When B11 ZrAg (P4/nmm) is calculated with EAM (force field) (remark: doubtful: it relaxed to a cell whose proportions differ from the given one's by over 8%), the unit cell volume is 81.41 Å³ and the number of atoms in the cell is 4.
We ran WC on PdCu₃As₂ (P4̄m2) and found that its unit cell volume (6 atoms) is 87.16 Å³ and its volume per atom is 14.53 Å³.
When transjordanite (Ni₂P) is calculated with r2SCAN meta-GGA, the unit cell volume is 98.01 Å³ and the number of atoms in the cell is 9.
We ran PET-OMAD-S (machine-learned potential) on Ga₂PSb (I4̄2d) and found that its unit cell volume is 380.7 Å³ and its number of formula units Z is 4.
We ran r²SCAN+U on gaspéite (NiCO₃) and found that its unit cell volume (hexagonal axes, Z = 6) is 270.0 Å³ and its volume per atom is 9.000 Å³.
We ran Stillinger-Weber (force field) on ordered ZnS₀.₄Se₀.₂Te₀.₄ (Imm2) and found that its unit cell volume (20 atoms) is 477.8 Å³.
When TiCu₇ (Fm3̄m) is calculated with GGA-PBEsol, the unit cell volume (Z = 4) is 387.1 Å³.
We ran PET-OMat-S (machine-learned potential) on Ge5C (P21) and found that its unit cell volume (Z = 2) is 217.5 Å³ and its volume per atom is 18.13 Å³.
We ran GGA-PBEsol on TaTi₅ (P6/mmm) and found that its unit cell volume (Z = 1) is 99.82 Å³.
We ran RPBE on InAl2Sb2As (Imm2) and found that its unit cell volume (12 atoms) is 369.9 Å³ and its volume per atom is 30.82 Å³.
We ran optB88-vdW on Cu₂HgSnSe₂Te₂ (Fmm2) and found that its unit cell volume (32 atoms) is 931.6 Å³.
When Cs₂HfF₆ (P3̄m1) is calculated with r2SCAN meta-GGA, the unit cell volume is 173.9 Å³ and the number of atoms in the cell is 9.
We ran r2SCAN meta-GGA on YZn₂Al (Cmcm) and found that its unit cell volume is 308.8 Å³ and its number of atoms in the cell is 16.
When rocksalt PbTe is calculated with PET-OMat-S (machine-learned potential), the unit cell volume (Z = 4) is 283.9 Å³.
We ran r2SCAN meta-GGA on Ba₂LuO₃Br (P4/nmm) and found that its unit cell volume (14 atoms) is 290.2 Å³.
When ScRh₂As₂ (I4/mmm) is calculated with r2SCAN meta-GGA, the unit cell volume is 166.2 Å³ and the number of formula units Z is 2.